DFT results

BaYSn (P4/nmm) was studied in r2SCAN, where its states at the Fermi level equals 0.11 per eV per atom.

Within r2SCAN, Ni₂MnCa₂ (C2/m) is found to have a states at the Fermi level of 0.48 per eV per atom.

Within r2SCAN+rVV10, Rh₂BaSb (R3̄m) is found to have a states at the Fermi level of 0.42 per eV per atom.

Pd₅NiTi₆ (C2/m) was studied in r2SCAN, where its states at the Fermi level equals 0.81 per eV per atom.